Computed values

Calculations on Cs₂AgRhH₆ (P3̄m1, trigonal) with LAK yield a unit cell volume of 186.9 Å³ and a number of atoms in the cell of 10.
With r²SCAN+rVV10, we obtain for YCoCl₆ (R3, rhombohedral) a unit cell volume (hexagonal axes, 24 atoms) of 585.8 Å³.
Calculations on L21-TiNi₂Al with PET-OMat-S (machine-learned potential) yield a unit cell volume (16 atoms) of 204.0 Å³.
With DFT (PBEsol), we obtain for Li₈TiO₆ (R3̄, rhombohedral) a unit cell volume (hexagonal axes, 45 atoms) of 368.7 Å³.
With r²SCAN+D3(BJ), we obtain for Mo₂Re₂S₅TeSe₂ (Pm, monoclinic) a unit cell volume of 231.4 Å³ and a number of atoms in the cell of 12.
With optB86b-vdW, we obtain for tungsten diselenide (WSe₂) (P6̄2c, hexagonal) a unit cell volume of 902.6 Å³, a number of formula units Z of 14 and a volume per atom of 21.49 Å³.
With PET-MAD-S 1.6 (machine-learned potential), we obtain for TaNbO₅ (Pmn2₁, orthorhombic) a unit cell volume (Z = 2) of 194.5 Å³.
Calculations on LiBiCl₄ (Cmmm, orthorhombic) with r²SCAN+rVV10 yield a unit cell volume (12 atoms) of 309.2 Å³ and a volume per atom of 25.77 Å³.